When Ca2ZnO3 (P-3m1) is calculated with r2SCAN+D4, the cell volume V (6 atoms) is 72.95 Å³.
We ran r²SCAN on orthorhombic intermetallic Sc4Ru3Pd (Cmmm) and found that its cell volume V (Z = 2) is 267.0 Å³ and its volume per atom is 16.69 Å³.